First-principles data

At the GAM level, NiCuBi2 [P-3m1] shows a cell volume (4 atoms) of 89.39 Å³ and a volume per atom of 22.35 Å³.
According to r2SCAN, MgF2 [P42/nmc] has a cell volume (Z = 2) of 63.06 Å³.